Compound & Symmetry & Method & Width W of the frontier d bands [eV] & Strongest hopping in the frontier d bands [eV] & Spread of the frontier d orbitals' levels [eV] \\
\hline
Mg6MnO8 & Fm-3m & DFT-PBEsol & 0.40 & 0.038 & 0.00 \\